Computed values

| compound | symmetry | method | result |
|---|---|---|---|
| Ni15ZnSi4 | P4/mmm | DFT-r2SCAN | energy above hull (E_hull) 5 meV per atom; atomization energy per atom 4.87 eV/atom; density of states at the Fermi energy 0.54 per eV per atom; bare Sommerfeld coefficient 25.4 mJ/(mol K²); mass density 8.35 g/cm3 |
| MnCu14In | Amm2 | DFT-r2SCAN | energy above hull (E_hull) 67 meV per atom; atomization energy per atom 3.72 eV/atom; density of states at the Fermi energy 0.36 per eV per atom; bare Sommerfeld coefficient 13.6 mJ/(mol K²); mass density 8.93 g/cm3 |
| CaYSi2 | Amm2 | DFT-r2SCAN | energy above hull (E_hull) 41 meV per atom; atomization energy per atom 4.60 eV/atom; density of states at the Fermi energy 0.55 per eV per atom; bare Sommerfeld coefficient 5.16 mJ/(mol K²); mass density 3.42 g/cm3 |
| BiCu2Te2 | P6_3/mmc | r2SCAN+rVV10 | energy above hull (E_hull) 96 meV per atom; atomization energy per atom 3.22 eV/atom; density of states at the Fermi energy 0.32 per eV per atom; bare Sommerfeld coefficient 3.80 mJ/(mol K²); mass density 8.24 g/cm3; ΔHf (incl. SOC) -0.026 eV/atom |
| NiCu8Au2 | C2/m | DFT-r2SCAN | energy above hull (E_hull) 38 meV per atom; atomization energy per atom 3.87 eV/atom; density of states at the Fermi energy 0.34 per eV per atom; bare Sommerfeld coefficient 8.9 mJ/(mol K²); mass density 11.57 g/cm3; ΔHf (incl. SOC) 0.001 eV/atom |
| TaWS4 | Amm2 | r2SCAN+rVV10 | energy above hull (E_hull) 16 meV per atom; atomization energy per atom 5.89 eV/atom; density of states at the Fermi energy 0.33 per eV per atom; bare Sommerfeld coefficient 4.74 mJ/(mol K²); mass density 7.21 g/cm3; ΔHf (incl. SOC) -1.036 eV/atom |
| ZrMoFe4 | F-43m | DFT-r2SCAN | energy above hull (E_hull) 130 meV per atom; atomization energy per atom 4.98 eV/atom; density of states at the Fermi energy 0.80 per eV per atom; bare Sommerfeld coefficient 11.34 mJ/(mol K²); mass density 8.12 g/cm3 |
| CrRuRh2 | I4/mmm | DFT-r2SCAN | energy above hull (E_hull) 43 meV per atom; atomization energy per atom 5.24 eV/atom; density of states at the Fermi energy 0.65 per eV per atom; bare Sommerfeld coefficient 6.12 mJ/(mol K²); mass density 10.97 g/cm3 |